trigonal Cr4Ga2CN in P-3m1, no. 164 | DFT (r2SCAN) | volume of the unit cell (8 atoms) 93.12 Å³
hexagonal lithium lead tin oxide Li2PbSnO4 in P-6m2, no. 187 | DFT (PBEsol) | unit cell volume 114.3 Å³ | number of formula units Z 1 | volume per atom 14.29 Å³
A15 Nb3Ge in Pm-3n | DFT (r2SCAN) | cell volume (8 atoms) 136.3 Å³
rhombohedral magnesium hafnium selenide MgHfSe3 in R-3, no. 148 | r2SCAN+rVV10 | unit cell volume (hexagonal axes) 709.8 Å³ | number of atoms in the cell 30
rhombohedral BaSr2(PO4)2 in R-3m, no. 166 | hybrid DFT (HSE06) | unit cell volume (hexagonal axes) 524.2 Å³ | number of formula units Z 3 | volume per atom 13.44 Å³
tetragonal niobium sulfide Nb5S4 in I4/m, no. 87 | PET-MAD-S 1.6 (machine-learned potential) | unit-cell volume 312.4 Å³ | number of atoms in the cell 18 | volume per atom 17.36 Å³
orthorhombic TiTaGeSi3 in C222, no. 21 | PET-OMat-S (machine-learned potential) | cell volume (24 atoms) 358.1 Å³
tetragonal lutetium sulfide LuS2 in P4/nmm, no. 129 | vdW-DF3-opt2 | cell volume V 110.9 Å³ | number of atoms in the cell 6
ZnBe31O32 in I-4m2 | DFT (r2SCAN) | conventional cell volume 892.2 Å³ | number of formula units Z 2
cubic hafnium zirconium cobalt carbide Hf20Zr6CoC27 in Fm-3m, no. 225 | DFT (r2SCAN) | unit-cell volume 2698 Å³ | number of atoms in the cell 216 | volume per atom 12.49 Å³
orthorhombic bismuth copper sulfide BiCuS3 in Pnma, no. 62 | DFT (r2SCAN) | cell volume V 453.8 Å³ | number of formula units Z 4
RbCdSnBr5 in C2/c | r2SCAN+rVV10 | volume of the unit cell 1175 Å³ | number of atoms in the cell 32 | volume per atom 36.72 Å³